DFT results

r2SCAN+rVV10 run on a-SnO2-ZnO-ZrO2-In2O3 (molar ratio 56:32.1:8.3:3.6) (remark: a learned potential made the glass) finished: Cahill minimum lattice thermal conductivity at 300 K = 0.94 W/(m·K), Cahill–Pohl κ_min in the high-temperature limit = 1.1 W/(m·K), longitudinal sound velocity = 5.12 km/s, shear-wave velocity V_S = 2.57 km/s
HSE06 with spin–orbit coupling run on shandite Co3InSnS2, conduction-band electrons finished: absolute Seebeck coefficient S(T = 300 K) at doping level N = 1e+18 cm⁻³ = -733 uV/K, absolute Seebeck coefficient S(T = 300 K) at doping level N = 1e+19 cm⁻³ = -535 uV/K, absolute Seebeck coefficient S(T = 300 K) at doping level N = 1e+20 cm⁻³ = -338 uV/K, absolute Seebeck coefficient S(T = 300 K) at doping level N = 1e+21 cm⁻³ = -156 uV/K
r2SCAN run on cesium lithium copper hydride Cs2LiCuH4 (Fddd) finished: principal component of the electric field gradient at the cesium site = -7.98 ×10²¹ V/m², electric field gradient asymmetry η at the cesium nucleus = 0.82, magnitude of e²qQ/h at the Cs site = 0.661 MHz, Cs NQR frequency ν_NQR (highest line) = 0.132 MHz, principal component of the electric field gradient at the lithium site = -0.26 ×10²¹ V/m², electric field gradient asymmetry η at the lithium nucleus = 0.08
r2SCAN run on MgPd2Zn10 intermetallic (Fmmm) finished: R at λ = 450 nm = 71 %, R at λ = 550 nm = 74 %, R at λ = 633 nm = 76 %, R at λ = 650 nm = 77 %
r2SCAN run on SrAu8Zn4 intermetallic (I4/mmm) finished: volume-normalised absorption cross-section of a small spherical particle in water over 400–700 nm = 21 μm²/μm³, volume-normalised absorption cross-section of a small spherical particle in water over 700–1350 nm = 2.5 μm²/μm³
r2SCAN run on hafnium copper silicide Hf2CuSi2 (P4/mbm) finished: bulk elastic modulus = 153 GPa
r2SCAN+rVV10 with HSE06 band edges run on hexagonal CdS(10-10) on a cubic CaS(100) substrate finished: valence-band edge of CdS above that of CaS = 0.330 eV, conduction-band edge of CdS above that of CaS = -0.874 eV
r2SCAN run on AgAu2Bi intermetallic (P4/mmm) finished: Ag 4d electron count per atom (filled states) = 9.9, centre of gravity of the occupied Ag 4d states with respect to the Fermi energy = -4.78 eV, Au 5d electron count per atom (filled states) = 9.7, centre of gravity of the occupied Au 5d states with respect to the Fermi energy = -4.56 eV, Bi 6s electron count per atom (filled states) = 1.9, centre of gravity of the occupied Bi 6s states with respect to the Fermi energy = -11.17 eV
r2SCAN run on copper gallium germanide Cu12Ga3Ge (P4/mmm) finished: minimum Cu–Cu interatomic distance = 2.58 Å, shortest Cu–Ga bond length = 2.58 Å, shortest Cu–Ge bond length = 2.58 Å
r2SCAN run on Sr2Au3Sn6 intermetallic (P-62m) finished: ρλ along the worst axis = 34.4 ×10⁻¹⁶ Ω m²
r2SCAN+rVV10 run on thallium tin bromide TlSnBr5 (C2/c) finished: shortest Sn–Br bond length = 2.56 Å, shortest Tl–Br bond length = 3.30 Å
r2SCAN+D3(BJ) run on Sb4S3Se2Te (P3m1) finished: hole conductivity effective mass (directional harmonic mean) = 1.246 m₀
r2SCAN run on ScTaPt2Sn2 intermetallic (Pmn21), Mössbauer signal from 119Sn nuclei finished: average isomer shift relative to CaSnO3 or SnO2 = 1.46 mm/s
r2SCAN run on CaYPd2In4 (Amm2) finished: shortest Pd–In bond length = 2.76 Å, shortest Ca–Pd bond length = 2.96 Å, shortest Y–Pd bond length = 2.97 Å
r2SCAN with the coupling to phonons run on antiperovskite La3AlN (Pm-3m) finished: γ (r2SCAN) = 7.37 mJ/(mol K²)
r2SCAN run on scandium iridium germanide Sc2IrGe2 (P4/mbm) finished: formation energy from the elements = -0.97 eV per atom